Simulation summary

crystal	space group	system	theory	binding energy from the valence band top [eV]
Ba2PdF6	Cmce	Pd 3d5/2 core level	HSE06	334.40